{"compound": "stannite Cu2GeTe4Zn (001)", "method": "the study of adsorption in HSE06 (starting from r²SCAN's structures)", "S adsorption energy (HSE06) [eV]": 0.89}